First-principles data

When LuMg(100)/TaP(001) is calculated with r2SCAN+rVV10, the work function of LuMg minus that of TaP is -1.31 eV.